At the r2SCAN+D4 level, monoclinic CuHS (space group P2<sub>1</sub>) shows an electron effective mass of 0.46 m0.

At the r2SCAN+rVV10 level, Ba2HfSe4 (space group I4/mmm) shows a wavenumber of the softest optical phonon of 40 cm^-1 and a highest phonon frequency at Γ with the non-analytical term correction of 283 cm^-1.